According to r2SCAN, tetragonal Zr₂MnCoIr₂Al₂ (P4̄m2, tetragonal) has a K0 of 169 GPa.
According to band alignment in G0W0 (on r2SCAN's bands), the (001) surface of Cs2TeO2F4 (C2/m) (remark: about 0.9 eV more on a face of like energy) has a surface G₀W₀ ionization energy (IE) of the lowest-energy facet of 8.09 eV and a surface G0W0 electron affinity of 1.16 eV.
At the PBEsol level, tetragonal LiNbIrAl (P4̄2m, tetragonal) (-1.6% biaxial strain in the (100) plane) shows a calculated VBM–CBM gap of 0.00 eV.
According to r2SCAN, rhombohedral GaAl(BO₃)₂ (R3̄, rhombohedral) has a K0 of 221 GPa.